First-principles data

## La2CuIn8 in P4/mmm
r2SCAN meta-GGA results
reflectance at 450 nm: 65 %
reflectance at 550 nm: 74 %
reflectance at 633 nm: 73 %
reflectance at 650 nm: 73 %

## Mg2Ag2Zn15 in R-3m
r2SCAN meta-GGA results
reflectance at 450 nm: 78 %
reflectance at 550 nm: 77 %
reflectance at 633 nm: 73 %
reflectance at 650 nm: 72 %

## HfNb4Mn5 in P4/mmm
r2SCAN meta-GGA results
reflectance at 450 nm: 62 %
reflectance at 550 nm: 63 %
reflectance at 633 nm: 61 %
reflectance at 650 nm: 61 %

## Ca3Au2In4 in C2/m
r2SCAN meta-GGA results
reflectance at 450 nm: 54 %
reflectance at 550 nm: 63 %
reflectance at 633 nm: 65 %
reflectance at 650 nm: 64 %

## HfPd9Ga2 in P4/mmm
r2SCAN meta-GGA results
reflectance at 450 nm: 65 %
reflectance at 550 nm: 61 %
reflectance at 633 nm: 58 %
reflectance at 650 nm: 57 %

## FrIrO3 in P63/mmc
r2SCAN meta-GGA results
reflectance at 450 nm: 22 %
reflectance at 550 nm: 14 %
reflectance at 633 nm: 26 %
reflectance at 650 nm: 31 %

## HfZrZnAl in I-4m2
r2SCAN meta-GGA results
reflectance at 450 nm: 46 %
reflectance at 550 nm: 50 %
reflectance at 633 nm: 52 %
reflectance at 650 nm: 52 %

## Sr2Pd3CuGe4 in P-4m2
r2SCAN meta-GGA results
reflectance at 450 nm: 40 %
reflectance at 550 nm: 42 %
reflectance at 633 nm: 56 %
reflectance at 650 nm: 54 %

## Y3Ru2Sn in P4/mmm
r2SCAN meta-GGA results
reflectance at 450 nm: 47 %
reflectance at 550 nm: 47 %
reflectance at 633 nm: 53 %
reflectance at 650 nm: 55 %

## CaAu2 in P63/mmc
r2SCAN meta-GGA results
reflectance at 450 nm: 53 %
reflectance at 550 nm: 53 %
reflectance at 633 nm: 48 %
reflectance at 650 nm: 47 %

## Fe5NiSi2 in P-4m2
r2SCAN meta-GGA results
reflectance at 450 nm: 55 %
reflectance at 550 nm: 53 %
reflectance at 633 nm: 56 %
reflectance at 650 nm: 56 %

## Ti3Mn in Immm
r2SCAN meta-GGA results
reflectance at 450 nm: 60 %
reflectance at 550 nm: 57 %
reflectance at 633 nm: 55 %
reflectance at 650 nm: 55 %

## Mg4Cu2Zn in R-3m
r2SCAN meta-GGA results
reflectance at 450 nm: 81 %
reflectance at 550 nm: 80 %
reflectance at 633 nm: 70 %
reflectance at 650 nm: 69 %

## Nb6RhPt5 in Immm
r2SCAN meta-GGA results
reflectance at 450 nm: 57 %
reflectance at 550 nm: 64 %
reflectance at 633 nm: 64 %
reflectance at 650 nm: 64 %

## Mg3Ni4In2 in P-3m1
r2SCAN meta-GGA results
reflectance at 450 nm: 43 %
reflectance at 550 nm: 40 %
reflectance at 633 nm: 46 %
reflectance at 650 nm: 49 %

## Sc3HfZn4 in P4/mmm
r2SCAN meta-GGA results
reflectance at 450 nm: 47 %
reflectance at 550 nm: 52 %
reflectance at 633 nm: 52 %
reflectance at 650 nm: 52 %

## V2WRu in P4/mmm
r2SCAN meta-GGA results
reflectance at 450 nm: 61 %
reflectance at 550 nm: 60 %
reflectance at 633 nm: 60 %
reflectance at 650 nm: 60 %

## Y2Cu5Al5 in Pmmm
r2SCAN meta-GGA results
reflectance at 450 nm: 54 %
reflectance at 550 nm: 54 %
reflectance at 633 nm: 53 %
reflectance at 650 nm: 53 %

## Ca5B3N6 in Im-3m
r2SCAN meta-GGA results
reflectance at 450 nm: 11 %
reflectance at 550 nm: 9 %
reflectance at 633 nm: 8 %
reflectance at 650 nm: 7 %

## MgAg5 in Amm2
r2SCAN meta-GGA results
reflectance at 450 nm: 83 %
reflectance at 550 nm: 91 %
reflectance at 633 nm: 91 %
reflectance at 650 nm: 91 %

## Pd3Ag4Au in Immm
r2SCAN meta-GGA results
reflectance at 450 nm: 55 %
reflectance at 550 nm: 59 %
reflectance at 633 nm: 64 %
reflectance at 650 nm: 64 %

## Ba3In2GeSi in Imm2
r2SCAN meta-GGA results
reflectance at 450 nm: 46 %
reflectance at 550 nm: 43 %
reflectance at 633 nm: 42 %
reflectance at 650 nm: 43 %

## BaMg10Zn2 in Fmmm
r2SCAN meta-GGA results
reflectance at 450 nm: 79 %
reflectance at 550 nm: 80 %
reflectance at 633 nm: 80 %
reflectance at 650 nm: 80 %

## CrFe in Cmme
r2SCAN meta-GGA results
reflectance at 450 nm: 60 %
reflectance at 550 nm: 62 %
reflectance at 633 nm: 62 %
reflectance at 650 nm: 62 %

## TmCoC2 in Amm2
r2SCAN meta-GGA results
reflectance at 450 nm: 39 %
reflectance at 550 nm: 34 %
reflectance at 633 nm: 39 %
reflectance at 650 nm: 39 %

## Sr2Pd3P3 in Immm
r2SCAN meta-GGA results
reflectance at 450 nm: 36 %
reflectance at 550 nm: 35 %
reflectance at 633 nm: 39 %
reflectance at 650 nm: 40 %

## TiTa6Ru5 in Cmmm
r2SCAN meta-GGA results
reflectance at 450 nm: 56 %
reflectance at 550 nm: 56 %
reflectance at 633 nm: 59 %
reflectance at 650 nm: 59 %

## MgZn5 in Cmmm
r2SCAN meta-GGA results
reflectance at 450 nm: 80 %
reflectance at 550 nm: 85 %
reflectance at 633 nm: 90 %
reflectance at 650 nm: 90 %

## HfZr2Pt in Imm2
r2SCAN meta-GGA results
reflectance at 450 nm: 54 %
reflectance at 550 nm: 58 %
reflectance at 633 nm: 62 %
reflectance at 650 nm: 62 %

## Ni5Cu2Sb in I4/mmm
r2SCAN meta-GGA results
reflectance at 450 nm: 53 %
reflectance at 550 nm: 61 %
reflectance at 633 nm: 65 %
reflectance at 650 nm: 66 %

## SrPdZn2Si in Imm2
r2SCAN meta-GGA results
reflectance at 450 nm: 56 %
reflectance at 550 nm: 60 %
reflectance at 633 nm: 59 %
reflectance at 650 nm: 59 %

## Zr2TeSe in P4mm
r2SCAN meta-GGA results
reflectance at 450 nm: 41 %
reflectance at 550 nm: 47 %
reflectance at 633 nm: 48 %
reflectance at 650 nm: 47 %